Computed values

Crystal & Space group & System & Method & Result \\
\hline
K2Li2ThO4 & C2/m & -0.75% biaxial strain in the (001) plane & DFT (PBEsol) & min. optical phonon freq. at Γ (imag. as negative) 83.80 cm^-1; mean electronic dielectric constant ε∞ 3.238; directionally averaged long-wavelength refractive index 1.799 \\
Ta2Nb2GeSi & P4mm & - & DFT (r2SCAN) & min. optical phonon freq. at Γ (imag. as negative) 75.29 cm^-1 \\
orthorhombic In3AlPAs3 & Pmm2 & at 2 gigapascals & DFT (PBEsol) & min. optical phonon freq. at Γ (imag. as negative) 41.08 cm^-1 \\
rhombohedral In3Al2N2As3 & R3m & - & MACE-MPA-0 (machine-learned potential) & min. optical phonon freq. at Γ (imag. as negative) 33.91 cm^-1 \\
orthorhombic Mn2SnSe4 & Cmmm & - & DFT (r2SCAN) & min. optical phonon freq. at Γ (imag. as negative) 64.86 cm^-1 \\
RbO2Cl & Cmcm & on the lattice of KO2Cl & DFT (PBEsol) & min. optical phonon freq. at Γ (imag. as negative) 25.19 cm^-1; mean electronic dielectric constant ε∞ 2.796; directionally averaged long-wavelength refractive index 1.672 \\
tetragonal K2CaMgAs2 & P-4m2 & - & DFT (PBEsol) & min. optical phonon freq. at Γ (imag. as negative) 75.82 cm^-1 \\
triclinic C34H42N6NiS4 & P-1 & - & r2SCAN+D3(BJ) & min. optical phonon freq. at Γ (imag. as negative) 29.74 cm^-1 \\
tetragonal W2RhAg & I4/mmm & - & MACE-MPA-0 (machine-learned potential) & min. optical phonon freq. at Γ (imag. as negative) 89.57 cm^-1 \\
B1 CdO & - & (001) in-plane biaxial strain of -1.2% & PET-OMat-S (machine-learned potential) & min. optical phonon freq. at Γ (imag. as negative) 192.0 cm^-1 \\
Zr2ZnGe & P4/mmm & - & DFT (PBEsol) & min. optical phonon freq. at Γ (imag. as negative) 96.83 cm^-1 \\
LiGaSeS & I212121 & -1.5% biaxial strain in the (001) plane & CHGNet 0.3.0 (machine-learned potential) & min. optical phonon freq. at Γ (imag. as negative) 41.74 cm^-1 \\